First-principles data

| Formula | Symmetry | System | Method | Magnetic moment [μB/atom] |
|---|---|---|---|---|
| NaSn3Se6 | C2/m | - | DFT-r2SCAN | 0.00 |
| ZrTa2Fe3 | P4/mmm | spins ferromagnetic | BEEF-vdW | 0.35 |
| (110) VRhSb surface | F-43m | 6.4 Å film | DFT-PBEsol | 0.33 |
| Ta3ZnN | Cmcm | - | DFT-r2SCAN | 0.00 |
| Cu2MoO4(SeO3) | P21/c | - | r2SCAN+rVV10 | 0.00 |
| Ba2CuWO6 | C2 | - | r2SCAN+U | 0.00 |
| Zr3Fe2Co | P4/mmm | - | DFT-r2SCAN | 0.34 |
| TiTa2Cr | P4/mmm | - | DFT-r2SCAN | 0.00 |